DFT results

hexagonal GdCu5, (10-10) facet by RPBE → adsorption energy of intact H2O (RPBE) -0.63 eV